{"formula": "Al4 C1 O4", "sg": "Cmc2₁", "xc": "DFT-r2SCAN", "net magnetic moment [μB per formula unit]": 0.00}
{"formula": "Cr2O3", "sg": "R-3c", "xc": "DFT-r2SCAN", "net magnetic moment [μB per formula unit]": 0.00}
{"formula": "Ca1 Co1 Y1", "sg": "C2/m", "xc": "DFT-r2SCAN", "net magnetic moment [μB per formula unit]": 0.00}
{"formula": "B1 La1 N2", "sg": "Cmce", "xc": "DFT-PBE", "net magnetic moment [μB per formula unit]": 0.00}
{"formula": "Rb3CuO2F2", "sg": "Cmcm", "xc": "r2SCAN+rVV10", "net magnetic moment [μB per formula unit]": 0.00}
{"formula": "Bi2 Pb1 Sr1", "sg": "P4/mmm", "xc": "r2SCAN+rVV10", "net magnetic moment [μB per formula unit]": 0.00}
{"formula": "Cr1 Hf1 N3 W1", "sg": "P3m1", "xc": "DFT-PBE", "remark": "not the ground state; doubtful: the run may have ended in a false, metastable or unconverged electronic or spin state", "net magnetic moment [μB per formula unit]": 0.05}
{"formula": "Cr1 Ni5", "sg": "P4/mmm", "xc": "HSE12", "remark": "doubtful; another spin order may be lower", "net magnetic moment [μB per formula unit]": 7.08}